At the DFT-r2SCAN level, Zr₃Al₃Si₂ in P6̄2m, hexagonal shows a V_zz at the Zr nucleus of 3.66 ×10²¹ V/m², an EFG asymmetry parameter η at the Zr site of 0.28, a Zr quadrupolar coupling constant C_Q (absolute value) of 15.6 MHz, a highest-frequency Zr NQR line of 4.61 MHz, a V_zz at the Al nucleus of 1.38 ×10²¹ V/m² and an EFG asymmetry parameter η at the Al site of 0.23.